LaRuPtGa2 [P4/nmm], 99Ru Mössbauer spectrum
functional: DFT (r2SCAN)
δ(Ru) relative to metallic Ru: -0.35 mm/s
Ru quadrupole coupling constant: 1.12 mm/s
electric field gradient (EFG) Vzz at ruthenium nuclei: 14.5 ×10²¹ V/m²
quadrupole asymmetry parameter for ruthenium: 0.00